Simulation summary

At the PBEsol level, Y6BiSe5 (C2/m) shows a lowest zone-center optical phonon frequency (negative if imaginary) of 60.29 cm-1.
At the PBEsol level, Sc4GeSe2O (P2/m) shows a lowest zone-center optical phonon frequency (negative if imaginary) of 88.25 cm-1.
According to HSE06, Ba2NaO3 (Immm) has a lowest zone-center optical phonon frequency (negative if imaginary) of -295.6 cm-1.
According to rVV10, CoSi2N2S2 (C2/m) (at 2 GPa) has a lowest zone-center optical phonon frequency (negative if imaginary) of 97.56 cm-1.
At the MACE-MPA-0 (machine-learned potential) level, Ca2MgN2 (C2/m) (+0.5% biaxial strain in the (001) plane) shows a lowest zone-center optical phonon frequency (negative if imaginary) of 139.2 cm-1.
At the r²SCAN level, LaPdSn (P-62m) (+4.5% uniaxial strain along [11-20]) shows a lowest zone-center optical phonon frequency (negative if imaginary) of 62.07 cm-1.
According to WC, MgInBi (F-43m) has a lowest zone-center optical phonon frequency (negative if imaginary) of 65.48 cm-1.
According to PET-OMat-S (machine-learned potential), Y4RuAg3 (P4/mmm) has a lowest zone-center optical phonon frequency (negative if imaginary) of 44.85 cm-1.